DFT results

| compound | space group | functional | remark | result |
|---|---|---|---|---|
| CsTlSe2 | C2/c, No. 15 | DFT (PBE) | - | volume of the unit cell (Z = 4) 673.9 Å³; volume per atom 42.12 Å³ |
| Sb2CrO2Te3 | I4/mmm, No. 139 | HISS | - | volume of the unit cell (16 atoms) 339.0 Å³ |
| Mg2V3O8 | P6_3mc, No. 186 | r²SCAN+U | - | volume of the unit cell (Z = 2) 274.0 Å³; volume per atom 10.54 Å³ |
| Sr2CaI6 | C2/m, No. 12 | rev-vdW-DF2 | - | volume of the unit cell (18 atoms) 785.0 Å³ |
| PdSe | P6_3/mmc, No. 194 | r2SCAN meta-GGA | - | volume of the unit cell (4 atoms) 73.67 Å³; volume per atom 18.42 Å³ |
| Mg2Zn2Se3Te | Pm, No. 6 | vdW-DF | - | volume of the unit cell 228.0 Å³; number of formula units Z 1 |
| Pb4CdS5 | R-3m, No. 166 | DFT (PBEsol) | - | volume of the unit cell (hexagonal axes) 731.8 Å³; number of atoms in the cell 30 |
| Sr2Ca4La | P3m1, No. 156 | MACE-MPA-0 (machine-learned potential) | - | volume of the unit cell 311.7 Å³; number of formula units Z 1 |
| NiFe2SiO6 | Pnma, No. 62 | r²SCAN+U | - | volume of the unit cell (40 atoms) 422.8 Å³; volume per atom 10.57 Å³ |
| CdZnSSe | R3m, No. 160 | DFT (PBEsol) | - | volume of the unit cell (hexagonal axes, 24 atoms) 564.6 Å³; volume per atom 23.52 Å³ |
| Ti2TaS5 | C2/m, No. 12 | r²SCAN+rVV10 | - | volume of the unit cell (160 atoms) 2888 Å³ |
| Ca2CdAs2 | Cmc2_1, No. 36 | optB86b-vdW | - | volume of the unit cell 497.0 Å³; number of formula units Z 4 |
| TiCoNi2Al2 | Amm2, No. 38 | EAM (force field) | doubtful: it relaxed to a cell whose proportions differ from the given one's by over 8% | volume of the unit cell (Z = 2) 163.6 Å³; volume per atom 13.63 Å³ |
| BaO2 | C2/m, No. 12 | DFT (PBEsol) | doubtful: it relaxed to a cell whose proportions differ from the given one's by over 8% | volume of the unit cell (6 atoms) 97.72 Å³ |
| La4As3N | Pm-3m, No. 221 | DFT (PBE) | - | volume of the unit cell (8 atoms) 218.6 Å³; volume per atom 27.33 Å³ |
| MoFeIr2 | I-4m2, No. 119 | DFT (PBEsol) | - | volume of the unit cell 106.8 Å³; number of atoms in the cell 8 |
| Ag4Bi3SbO4S4 | I4mm, No. 107 | HSE06+D3 | - | volume of the unit cell 549.8 Å³; number of formula units Z 2 |
| SmFeSi | P4/nmm | r2SCAN meta-GGA | - | volume of the unit cell 114.1 Å³; number of formula units Z 2 |
| SrMg10Zn2 | Fmmm, No. 69 | r2SCAN meta-GGA | - | volume of the unit cell (Z = 4) 1187 Å³ |
| Cs3RbH4Se4 | P1, No. 1 | AM05 | - | volume of the unit cell 404.1 Å³; number of atoms in the cell 12; volume per atom 33.68 Å³ |
| Cu4Ni | C2/m | SevenNet-l3i5 (machine-learned potential) | - | volume of the unit cell (10 atoms) 115.5 Å³; volume per atom 11.55 Å³ |
| Zr2Pd4Pt | C2/m, No. 12 | r2SCAN meta-GGA | - | volume of the unit cell (14 atoms) 231.6 Å³ |
| YbCuC | C2/m, No. 12 | r²SCAN+rVV10 | - | volume of the unit cell (12 atoms) 177.1 Å³ |
| chalcopyrite-type ZnSiP2 | - | r²SCAN+rVV10 | - | volume of the unit cell 300.3 Å³; number of formula units Z 4; volume per atom 18.77 Å³ |